Calculations on LiSr3NbN4 in Pnna with HSE06 yield a calculated band-gap energy of 2.9 eV.

With r2SCAN, we obtain for La3Ga5SiO14 in P3 a total magnetic moment per atom of 0.0 μB/atom.

With r²SCAN+U, we obtain for CdVF$_{4}$ in #65 (remark: the magnetic order is undecided) a highest magnetic moment on any atom of 2.28 μB, a magnetic polarization J of 0.42 T and a FM stabilisation energy against the most favourable competing order of 0.0 meV per magnetic atom.

Calculations on Mn$_{2}$Nb$_{2}$O$_{9}$ in #1 with r²SCAN+U yield a highest magnetic moment on any atom of 2.57 μB, a magnetic polarization J of 0.00 T and a FM stabilisation energy against the most favourable competing order of -1 meV per magnetic atom.

With r²SCAN+rVV10, we obtain for Zr5Os in Cmcm a V/N of 22 A^3/atom.

With r²SCAN+rVV10, we obtain for KAgSe in #129 (remark: without LO-TO splitting) a highest phonon wavenumber at q = 0 (without LO–TO splitting) of 153 cm^-1.

Calculations on trigonal trimagnesium diantimonide (+2% strain along the [11$\bar{2}$0] axis, no transverse cell relaxation) with PBEsol yield a strain energy per atom of 2.343 meV atom⁻¹ and a σ (uniaxial, tension positive) of 1.438 GPa.

With r2SCAN, we obtain for TaRuRhTi in #99 a formation energy of -0.6 eV per atom.

Calculations on Ag$_{2}$GaBS$_{4}$ in #82 with r2SCAN yield a formation energy of -0.5 eV per atom.

With r2SCAN, we obtain for CsK2Cd3P3 in P-62m a D$_{calc}$ of 3.95 g cm⁻³, an energy relative to the most stable decomposition products of 30 meV atom⁻¹ and a crystal binding energy relative to isolated atoms of 2.20 eV per atom.

In the lab, unstrained BN (phase not stated) shows a static permittivity of 7.1 (298 K, from infrared measurement). Calculations on w-boron nitride in #186 (-3% [0001] uniaxial strain) with r2SCAN yield a static dielectric constant of 7.

With PBEsol, we obtain for the (100) surface of GeSiO4 in P-421m (4.3 Å film) a calculated direct band gap of 3.231 eV.